{"formula": "low quartz (silica)", "case": "(F_O–Al_Si) defect complex", "xc": "DFT-r2SCAN", "binding energy of the complex for Al_Si^{0} + F_O^{+1} -> (Al_Si–F_O)^{+1} (energy released on pairing) [eV]": 1.10, "binding energy of the complex for Al_Si^{-1} + F_O^{+1} -> (Al_Si–F_O)^{0} (energy released on pairing) [eV]": 2.14, "binding energy of the complex for Al_Si^{-1} + F_O^{-1} -> (Al_Si–F_O)^{-2} (energy released on pairing) [eV]": -0.93}
{"formula": "A-type lanthanum oxide", "case": "(Zr_La–N_O) defect complex", "xc": "DFT-HSE06", "binding energy of the complex for N_O^{-1} + Zr_La^{+1} -> (N_O–Zr_La)^{0} (energy released on pairing) [eV]": 0.53, "binding energy of the complex for N_O^{-1} + Zr_La^{-1} -> (N_O–Zr_La)^{-2} (energy released on pairing) [eV]": 0.27}